First-principles data

Q: What does DFT-PBEsol give for HfPd₆Zn (P4/mmm)?
A: The DOS near E_F (about ±0.2 eV) is 0.804 states/eV per atom, the modulus of rigidity (Hill average) is 66.83 GPa, the aggregate Young's modulus Y (VRH) is 179.4 GPa, the stiffness matrix element C11 is 244.1 GPa, the stiffness matrix element C12 is 159.2 GPa and the stiffness matrix element C13 is 166.8 GPa.

Q: What does r2SCAN+U give for Mg₃Mn₄O₇ (Immm)?
A: The m_h* (∥ b) is 2.5 mₑ, the a-axis hole mass m_h,a is 4.2 mₑ and the m_h* (∥ c) is 42 mₑ.

Q: What does DFT-r2SCAN give for TbIr₄B₄ (P4₂/n) (remark: metallic, and in good metals electrons carry most of the heat)?
A: The bulk/shear modulus ratio is 3.94, the longitudinal elastic wave velocity (v_l) is 4.88 km/s, the transverse sound velocity is 2.13 km/s, the average elastic wave velocity v_m is 2.40 km/s, the θ_D is 306 K and the minimum lattice thermal conductivity κ_min is 0.93 W/mK.

Task: estimate the r2SCAN+rVV10 result for Rb₆HgBr₈ (R-3).
Answer: electric field gradient V_zz at Rb 1.67 ×10²¹ V/m², rubidium electric field gradient (EFG) asymmetry parameter 0.92, absolute value of the nuclear quadrupole coupling constant of rubidium 5.40 MHz and highest nuclear quadrupole resonance frequency of rubidium 3.05 MHz

Task: estimate the DFT-HSE06 result for Na₃LiBi₂O₆ (C2/m).
Answer: largest absolute integrated magnetization in any O atomic sphere 0.25 μ_B and largest absolute integrated magnetization in any Bi atomic sphere 0.12 μ_B

Q: What does DFT-HSE06 give for interstitial V in YVO4 (I41/amd) (remark: further charges may be stable)?
A: The ZPL (e⁻ capture at q = +3) is 2.38 eV, the structural relaxation energy after a defect of charge +3 captures an electron is 0.71 eV, the mean phonon energy E_ph for capture of an electron by the +3 charge state is 74 meV, the lower bound on the Huang–Rhys factor S for electron capture in charge state +3 is 9.6, the classical energy barrier to non-radiative electron capture by the defect in charge state +3 is 0.99 eV and the emission peak energy for radiative electron capture in charge state +3 is 1.67 eV.

Q: What does a fit to the RPA's screening (on r2SCAN's bands) give for Sc₂Se₃ (Fddd)?
A: The screening parameter μ is 1.24 Å⁻¹.

Task: estimate the DFT-r2SCAN result for InTiWN₂ (P3m1) (remark: the magnetic order is undecided).
Answer: largest atomic magnetic moment 0.21 μ_B, saturation magnetisation μ_0M_s 0.00 T, abs((N_↑ − N_↓)/(N_↑ + N_↓)) at E_F 0.00 % and energy advantage of parallel spin alignment over the best alternative arrangement -2 meV per magnetic atom

Task: estimate the DFT (LDA) result for AgCuSn (I4/mmm).
Answer: cell volume per atom 17.4 Å^3/atom

Q: What does r2SCAN with HSE06 band edges give for O on F's site in Ba(PF6)F (P-1) (site 2i at 0.4 0.69 0.25, in the growth that favours it most)?
A: The formation energy at the VBM for charge state +1 is 0.68 eV, the formation energy at the VBM for charge state 0 is 2.05 eV and the formation energy at the VBM for charge state -1 is 5.05 eV.

Task: estimate the r2SCAN+rVV10 result for K2Se3 (Cmc21).
Answer: E_hull 0.0 meV/atom, cohesive energy 2.95 eV per atom and ρ 3.51 g/cm3
Experimentally, it has a density of 3.31 g/cm³ (directly measured, not X-ray density).

Task: estimate the DFT-r2SCAN result for KCuFeS₂ (I-4m2).
Answer: absolute value of the nuclear quadrupole coupling constant of sulfur 5.15 MHz and highest nuclear quadrupole resonance frequency of sulfur 2.60 MHz

Q: What does DFT-r2SCAN give for MgTi₄N₅ (Immm)?
A: The total magnetic moment per atom is 0.00 μB per atom.

Q: What does DFT-r2SCAN give for Ag₆Au (R-3m)?
A: The absorptive part ε_2 of the interband dielectric function averaged from 800 to 2500 nm is 11.

Task: estimate the r2SCAN + spin-orbit coupling result for hole transport in Sr₄RhTaO₈ (Cmmm).
Answer: maximum PF/τ at room temperature 10 ×10¹⁰ W/(m K² s), maximum PF/τ at 600 K 15 ×10¹⁰ W/(m K² s) and maximum PF/τ at 900 K 16 ×10¹⁰ W/(m K² s)

Q: What does r2SCAN + spin-orbit coupling give for hole transport in Hg₄Te₂SeS (I-42m) (remark: The undoped crystal's own electrons and holes change the coefficient by 10 μV/K or more up to 10¹⁹ per cm³ at 300 K, up to 10²⁰ at 600 K and up to 10²⁰ at 900 K, and the second set's often at heavier doping and lower temperature too. Those values, of which some even have their sign reversed, hang on the gap, and on giving electrons and holes the same relaxation time. r2SCAN usually makes a gap too narrow. HSE06 gives these bands no gap)?
A: The S at carrier concentration 1e+18 cm⁻³ and T = 300 K is -25 μV K⁻¹, the S at carrier concentration 1e+19 cm⁻³ and T = 300 K is 131 μV K⁻¹, the S at carrier concentration 1e+20 cm⁻³ and T = 300 K is 103 μV K⁻¹ and the S at carrier concentration 1e+21 cm⁻³ and T = 300 K is 37 μV K⁻¹.

Task: estimate the DFT-r2SCAN result for CaGe2Br6 (R-3m) (remark: doubtful: it includes the strain energy of another functional's geometry).
Answer: E_f -1.25 eV per atom

Q: What does r2SCAN with hybrid band edges give for the a-Sc₂O₃/SiGe₃ insulator-semiconductor interface (remark: a learned potential made the glass; this method failed its lab check)?
A: The CBM of Sc₂O₃ relative to SiGe₃ is 2.177 eV and the VBM of SiGe₃ relative to Sc₂O₃ is 2.783 eV.

Q: What does DFT-r2SCAN give for Na₃DyBi₂S₆ (C2/m)?
A: The E_f is -1.30 eV per atom.

Q: What does DFT-r2SCAN give for the (110) YTcRu surface (Cmcm)?
A: The workfunction is 3.09 eV.

Q: What does DFT-r2SCAN give for Li₄TeO₅ (P-1)?
A: The maximum polar LO phonon wavenumber is 797 1/cm.

Task: estimate the DFT-r2SCAN result for Ti5NbBi2 (I4/mmm).
Answer: DOS at E_F with SOC 0.88 per eV per atom

Q: What does r2SCAN+rVV10 give for Rb₂PbZrSe₄ (P2/m)?
A: The density of states effective mass for electrons is 1.4 mₑ, the effective density of states in the conduction band at room temperature is 4.1e+19 per cm³, the splitting between the lowest and second-lowest conduction bands is 1.03 eV, the effective mass (holes) is 0.42 mₑ, the valence-band density-of-states effective mass is 0.56 mₑ and the 300 K effective density of valence-band states N_V is 1.1e+19 per cm³.

Task: estimate the r2SCAN+rVV10 result for Sr₄LaTe₅ (I4/mmm).
Answer: volume-normalized absorption cross section of a small nanosphere in water (400–700 nm) 1.8 μm²/μm³ and volume-normalized absorption cross section of a small nanosphere in water (700–1350 nm) 5.9 μm²/μm³

Q: What does DD-RSH-CAM give for Al_Ge in Ge(SO₃)₂ (P2₁/c)?
A: The (-1/0) defect level above the top of the valence band is 2.70 eV and the (-1/0) defect level below the bottom of the conduction band is 4.57 eV.

Q: What does vdW-DF-C09 give for CsIrF6 (R-3m) (+1.5% uniaxial strain along [0001])?
A: The total magnetic moment per atom is 0.25 μB per atom.

Task: estimate the DFT-r2SCAN result for Sr₂LaNbO₆ (P2₁/c).
Answer: bulk/shear modulus ratio 2.29, longitudinal elastic wave velocity (v_l) 6.14 km/s, transverse sound velocity 3.23 km/s, average elastic wave velocity v_m 3.61 km/s, θ_D 435 K and minimum lattice thermal conductivity κ_min 1.1 W/mK

Task: estimate the DFT-r2SCAN result for Ta₂O₅ (Cm).
Answer: largest linear electro-optic coefficient 2.77 pm/V, maximum n³r 25.9 pm/V and max. EO figure of merit n³r/ε_r (ε_r parallel to the field) 1.15 pm/V

Task: estimate the r2SCAN+rVV10 result for Ba₄SiAs₄ (P-43n) (at 600 K).
Answer: frequency at 50% cumulative lattice thermal conductivity 23 1/cm and frequency at 90% cumulative lattice thermal conductivity 47 1/cm

Task: estimate the DFT-r2SCAN result for CuBC4N4 (P-43m).
Answer: electron polaron coupling constant α 0.533, electron polaron stabilization energy 35 meV, hole Fröhlich coupling constant 0.602, polaron binding energy E_p (holes) 40 meV and mean polar LO phonon energy 66 meV

Q: What does r2SCAN+U and HSE06 give for BaCaCrF7 (P2/c)?
A: The high-frequency relative permittivity is 2.31, the ionic part of the relative permittivity is 5.96, the refraction index is 1.52, the birefringence is 0.021, the normal-incidence reflectance below the band gap is 0.043 and the electronic polarizability α_e is 10.1 Å³ per formula unit.

Q: What does DFT-HSE06 give for Hf₂MoPd (P4/mmm)?
A: The frequency of the lowest Γ-point optical mode (negative values denote imaginary frequencies) is 67.43 1/cm.